First-principles data

| Formula | Symmetry | System | Theory | Remark | Result |
|---|---|---|---|---|---|
| Ba2RhAuN | P4/mmm | - | r²SCAN+rVV10 | - | N(EF) with SOC 0.40 per eV per atom |
| Zr3Se2 | I4/mmm, #139 | - | r²SCAN+rVV10 | - | rigidity modulus 51.4 GPa; Young's modulus 124 GPa; Poisson ratio (ν) 0.21; D_calc 6.62 g cm⁻³; B 54.3 GPa; universal anisotropy index A^U 2.4 |
| Ge2Mg2STe3 | P4/mmm, #123 | - | SCAN | doubtful: it includes the strain energy of another functional's geometry | heat of formation -0.55 eV/atom |
| B3 BeSe | - | n-type carriers | PBEsol on HSE06 bands | - | charge-carrier drift mobility μ at a temperature of 300 K 550 cm²/(V s); μw (300 K) 390 cm²/(V s); diffusion constant at 300 K 14 cm²/s; momentum relaxation time at 300 K 110 fs; acoustic phonon contribution to resistivity (to the nearest 5%) 20; m*_cond(300 K) 0.35 m₀ |
| Mn2RbCs2F7 | I4/mmm, #139 | - | r²SCAN+U | - | 11 component of the elastic stiffness tensor in Voigt notation 86.8 GPa; 12 component of the elastic stiffness tensor in Voigt notation 32.3 GPa; 13 component of the elastic stiffness tensor in Voigt notation 26.4 GPa; 33 component of the elastic stiffness tensor in Voigt notation 69.7 GPa; 44 component of the elastic stiffness tensor in Voigt notation 12.9 GPa; 66 component of the elastic stiffness tensor in Voigt notation 27.8 GPa |
| PtCo2Si4 | R-3m, #166 | - | DFT-r2SCAN | - | K0 193 GPa |
| Ga4YSr | I-4m2, #119 | - | DFT-r2SCAN | - | volume per atom 22.8 Å³ per atom |
| CaSr | P4/mmm, #123 | - | DFT-r2SCAN | - | K0 14 GPa |